Compound, Symmetry, Theory, Remark, Result
Sn2MoS4Se2, #12, rev-vdW-DF2, another spin order may be lower, total magnetic moment per formula unit 0.87 μ_B
RhCaBa2, #71, r²SCAN, -, magnetic moment 0.00 μB per formula unit
V7Te10, C2/m, r²SCAN+rVV10, -, net magnetic moment 6.14 μB/formula unit
Fe6Si2B, #189, r²SCAN, -, net magnetic moment 13.29 μB per formula unit
AcYCs2S4, #10, GGA-PBEsol, -, magnetic moment per formula unit 0.00 μB
CeFe4Sb12, Im-3, r²SCAN, -, magnetic moment 0.00 μB per formula unit
MnHgF3, #63, PBE+U, another spin order may be lower, total spin moment 4.42 μB per formula unit
Be2Gd2O5, #15, GGA-PBE, -, total spin moment 0.00 μB/formula unit
rhodochrosite (MnCO3), R-3c, GGA-PBE, not the ground state, magnetic moment 5.0 μB/formula unit
HgS, #15, r²SCAN+rVV10, -, total spin moment 0.00 μB per formula unit
Hg2Mo3Te3, P-6m2, r²SCAN+rVV10, -, net magnetisation 0.00 μB per formula unit
In2CoSc6, #189, r²SCAN, -, total spin moment per formula unit 3.0 μB